First-principles data

CuRh(SO4)2 [C2/m] by DFT (r2SCAN) → degree of spin polarisation at the Fermi energy -100 %
alpha-La2S3 by DFT (PBE) → E_f -2.21 eV/atom; vs observed: formation enthalpy = -1287 kJ/mol, or -2.668 eV/atom (orthorhombic)